DFT results

MS1 predicts that CdCuO2 in I-42d (remark: doubtful: it includes the strain energy of another functional's geometry) has an energy of formation of -0.67 eV/atom.
r²SCAN+rVV10 predicts that Ba2MgTe3 in Pnma has an energy of formation of -1.76 eV/atom.
DFT-HSE06 predicts that Tl2CaGeS4 in I-42m has an energy of formation of -0.85 eV/atom.
MS-B86bl gives MoPbO2 in P3m1 (remark: doubtful: it includes the strain energy of another functional's geometry) an energy of formation of -0.91 eV/atom.
DFT-HSE06 gives HfTiCu in Cmmm an energy of formation of -0.09 eV/atom.
DFT-r2SCAN predicts that MgVFe4 in F-43m has an energy of formation of 0.03 eV/atom.
DFT (LDA) predicts that HfRuNiSi2 in Cccm has an energy of formation of -0.78 eV/atom.
r²SCAN+rVV10 predicts that C5H6AgClN2O4 in P-1 has an energy of formation of -0.10 eV/atom.
DFT-r2SCAN gives Gd3VO7 in C222_1 an energy of formation of -3.39 eV/atom.
DFT-r2SCAN predicts that PdGaTeO6 in C2/c has an energy of formation of -1.10 eV/atom.
r²SCAN+rVV10 predicts that C3H5F5O2S in P21/c has an energy of formation of -1.06 eV/atom.
DFT-PBEsol gives ScMoC2 in P6_3/mmc an energy of formation of -0.45 eV/atom.
r²SCAN+rVV10 gives La3GeS2 in P-3m1 an energy of formation of -1.96 eV/atom.
PET-OMat-S (machine-learned potential) predicts that In2AlPSb2 in P3m1 has an energy of formation of -0.16 eV/atom.
DFT-PBEsol gives WB4 in Immm an energy of formation of -0.16 eV/atom.
r²SCAN+U gives AgCd2PuO6 in R3 an energy of formation of -1.55 eV/atom.
MACE-MPA-0 (machine-learned potential) gives MgRh5 in P-62m an energy of formation of -0.12 eV/atom.
optB88-vdW predicts that Ca3YPt4 in I4/mmm (remark: doubtful: it includes the strain energy of another functional's geometry) has an energy of formation of -1.15 eV/atom.
rMS-RPBEl predicts that Ta2MoSi2C5 in P3m1 (ordered, space group P3m1, 36% unlike pairs) (remark: doubtful: it includes the strain energy of another functional's geometry) has an energy of formation of 0.16 eV/atom.
HSE06+D3 gives CuSbTe2 in Pnma an energy of formation of -0.09 eV/atom.
TPSS predicts that AcHO2 in P2_1/m (remark: doubtful: it includes the strain energy of another functional's geometry) has an energy of formation of -2.54 eV/atom.
DFT-r2SCAN gives Hf3Co2 in C2/m an energy of formation of -0.23 eV/atom.
DFT-r2SCAN predicts that SrScO in Cmcm has an energy of formation of -2.09 eV/atom.
r²SCAN+rVV10 predicts that CaSn2I6 in R-3m has an energy of formation of -0.96 eV/atom.